Calculated properties

TiPd4Ge3 (space group No. 139) by r²SCAN → K0 146 GPa